Calculations on BaGe<sub>2</sub>In<sub>2</sub> (P-3m1) with DFT-r2SCAN yield an energy above hull of 0.0 meV/atom, a cohesive energy of 3.36 eV/atom, a states at Fermi level of 0.07 per eV per atom, an unenhanced Sommerfeld coefficient of 0.85 mJ/(mol K²) and a density of 5.97 g/cm³.
Calculations on Mn<sub>3</sub>MoV<sub>2</sub> (P4/mmm) with DFT-r2SCAN yield an energy above hull of 88 meV/atom, a cohesive energy of 4.18 eV/atom, a states at Fermi level of 0.81 per eV per atom, an unenhanced Sommerfeld coefficient of 11.52 mJ/(mol K²) and a density of 7.44 g/cm³.
With DFT-r2SCAN, we obtain for Al<sub>2</sub>Au<sub>8</sub>Si (Immm) an energy above hull of 67 meV/atom, a cohesive energy of 3.69 eV/atom, a states at Fermi level of 0.27 per eV per atom, an unenhanced Sommerfeld coefficient of 7.2 mJ/(mol K²), a density of 14.52 g/cm³ and a formation energy with spin-orbit coupling of -0.140 eV/atom.
With r2SCAN+rVV10, we obtain for GaTeZr<sub>2</sub> (Cmcm) an energy above hull of 0.0 meV/atom, a cohesive energy of 5.30 eV/atom, a states at Fermi level of 0.36 per eV per atom, an unenhanced Sommerfeld coefficient of 3.36 mJ/(mol K²), a density of 7.12 g/cm³ and a formation energy with spin-orbit coupling of -0.922 eV/atom.
Calculations on Ag<sub>2</sub>Cs<sub>3</sub>F<sub>9</sub>Y (P-3m1) with DFT-r2SCAN yield an energy above hull of 11 meV/atom, a cohesive energy of 4.15 eV/atom, a states at Fermi level of 0.21 per eV per atom, an unenhanced Sommerfeld coefficient of 7.5 mJ/(mol K²) and a density of 5.17 g/cm³.
Calculations on Mo<sub>5</sub>Ti<sub>2</sub>V (I4/mmm) with DFT-r2SCAN yield an energy above hull of 69 meV/atom, a cohesive energy of 5.35 eV/atom, a states at Fermi level of 1.09 per eV per atom, an unenhanced Sommerfeld coefficient of 20.56 mJ/(mol K²) and a density of 8.52 g/cm³.
Calculations on AgInZr<sub>4</sub> (Cmmm) with DFT-r2SCAN yield an energy above hull of 68 meV/atom, a cohesive energy of 4.84 eV/atom, a states at Fermi level of 0.96 per eV per atom, an unenhanced Sommerfeld coefficient of 13.56 mJ/(mol K²) and a density of 7.46 g/cm³.
With DFT-r2SCAN, we obtain for Au<sub>5</sub>GaPd<sub>4</sub> (C2/m) an energy above hull of 30 meV/atom, a cohesive energy of 3.87 eV/atom, a states at Fermi level of 0.28 per eV per atom, an unenhanced Sommerfeld coefficient of 6.5 mJ/(mol K²), a density of 15.18 g/cm³ and a formation energy with spin-orbit coupling of -0.237 eV/atom.
Calculations on AlTaZn (Imma) with DFT-r2SCAN yield an energy above hull of 10 meV/atom, a cohesive energy of 4.67 eV/atom, a states at Fermi level of 0.10 per eV per atom, an unenhanced Sommerfeld coefficient of 0.66 mJ/(mol K²), a density of 10.13 g/cm³ and a formation energy with spin-orbit coupling of -0.334 eV/atom.
Calculations on CdCo<sub>3</sub>N (Pm-3m) with DFT-r2SCAN yield an energy above hull of 77 meV/atom, a cohesive energy of 3.93 eV/atom, a states at Fermi level of 0.55 per eV per atom, an unenhanced Sommerfeld coefficient of 6.45 mJ/(mol K²) and a density of 9.02 g/cm³.
With DFT-r2SCAN, we obtain for MnP-type cobalt monophosphide (CoP) an energy above hull of 0.0 meV/atom, a cohesive energy of 4.56 eV/atom, a states at Fermi level of 0.31 per eV per atom, an unenhanced Sommerfeld coefficient of 1.46 mJ/(mol K²) and a density of 6.60 g/cm³. When it is measured, the density is 6.24 g/cm³ (MnP type).
Calculations on LaMn<sub>2</sub>Ni<sub>3</sub> (P6/mmm) with DFT-r2SCAN yield an energy above hull of 39 meV/atom, a cohesive energy of 4.30 eV/atom, a states at Fermi level of 0.50 per eV per atom, an unenhanced Sommerfeld coefficient of 7.02 mJ/(mol K²) and a density of 7.52 g/cm³.
Calculations on BaGaPt (P2<sub>1</sub>3) with DFT-r2SCAN yield an energy above hull of 0.0 meV/atom, a cohesive energy of 4.44 eV/atom, a states at Fermi level of 0.62 per eV per atom, an unenhanced Sommerfeld coefficient of 4.38 mJ/(mol K²), a density of 8.23 g/cm³ and a formation energy with spin-orbit coupling of -0.897 eV/atom.
With DFT-r2SCAN, we obtain for Th3Si2 (P4/mbm) an energy above hull of 0.0 meV/atom, a cohesive energy of 6.11 eV/atom, a states at Fermi level of 0.81 per eV per atom, an unenhanced Sommerfeld coefficient of 9.60 mJ/(mol K²), a density of 9.71 g/cm³ and a formation energy with spin-orbit coupling of -0.694 eV/atom. In experiments on it, the density is 9.8 g/cm³ (D5a, calculated from lattice constants, X-ray) and the formation enthalpy is -279.6 kJ/mol, or -0.5796 eV/atom (298 K).
With DFT-r2SCAN, we obtain for B<sub>4</sub>LaOs<sub>4</sub> (P4<sub>2</sub>/n) an energy above hull of 0.0 meV/atom, a cohesive energy of 7.23 eV/atom, a states at Fermi level of 0.68 per eV per atom, an unenhanced Sommerfeld coefficient of 14.40 mJ/(mol K²), a density of 13.47 g/cm³ and a formation energy with spin-orbit coupling of -0.425 eV/atom.
Calculations on BaYTe2 (R3m) with r2SCAN+rVV10 yield an energy above hull of 74 meV/atom, a cohesive energy of 4.67 eV/atom, a states at Fermi level of 0.67 per eV per atom, an unenhanced Sommerfeld coefficient of 6.32 mJ/(mol K²), a density of 5.72 g/cm³ and a formation energy with spin-orbit coupling of -1.764 eV/atom.
With DFT-r2SCAN, we obtain for MnPd<sub>2</sub>Sc (P4/mmm) an energy above hull of 14 meV/atom, a cohesive energy of 4.58 eV/atom, a states at Fermi level of 0.50 per eV per atom, an unenhanced Sommerfeld coefficient of 4.72 mJ/(mol K²) and a density of 8.06 g/cm³.
Calculations on Co<sub>3</sub>La<sub>2</sub>O<sub>9</sub>Sr (P-1) with r2SCAN+U yield an energy above hull of 21 meV/atom, a states at Fermi level of 0.07 per eV per atom, an unenhanced Sommerfeld coefficient of 2.6 mJ/(mol K²) and a density of 6.75 g/cm³.
With DFT-r2SCAN, we obtain for SnYZr (P4/nmm) an energy above hull of 0.0 meV/atom, a cohesive energy of 5.07 eV/atom, a states at Fermi level of 0.62 per eV per atom, an unenhanced Sommerfeld coefficient of 4.35 mJ/(mol K²), a density of 6.29 g/cm³ and a formation energy with spin-orbit coupling of -0.711 eV/atom.
With DFT-r2SCAN, we obtain for InPdSr (Pnma) an energy above hull of 0.0 meV/atom, a cohesive energy of 3.49 eV/atom, a states at Fermi level of 0.49 per eV per atom, an unenhanced Sommerfeld coefficient of 3.48 mJ/(mol K²) and a density of 6.86 g/cm³.
Calculations on ZrNb5Mo6 (Immm) with DFT-r2SCAN yield an energy above hull of 43 meV/atom, a cohesive energy of 6.05 eV/atom, a states at Fermi level of 0.67 per eV per atom, an unenhanced Sommerfeld coefficient of 19.1 mJ/(mol K²) and a density of 9.24 g/cm³.
With DFT-r2SCAN, we obtain for Au<sub>2</sub>Mg (I4/mmm) an energy above hull of 8 meV/atom, a cohesive energy of 3.32 eV/atom, a states at Fermi level of 0.29 per eV per atom, an unenhanced Sommerfeld coefficient of 2.04 mJ/(mol K²), a density of 13.17 g/cm³ and a formation energy with spin-orbit coupling of -0.469 eV/atom.
Calculations on GeIrLa (P6<sub>3</sub>/mmc) with DFT-r2SCAN yield an energy above hull of 33 meV/atom, a cohesive energy of 5.89 eV/atom, a states at Fermi level of 0.72 per eV per atom, an unenhanced Sommerfeld coefficient of 5.10 mJ/(mol K²), a density of 9.92 g/cm³ and a formation energy with spin-orbit coupling of -0.910 eV/atom.
Calculations on MgTi4SnC2 (P-6m2) with DFT-r2SCAN yield an energy above hull of 35 meV/atom, a cohesive energy of 5.54 eV/atom, a states at Fermi level of 0.35 per eV per atom, an unenhanced Sommerfeld coefficient of 6.64 mJ/(mol K²), a density of 4.90 g/cm³ and a formation energy with spin-orbit coupling of -0.671 eV/atom.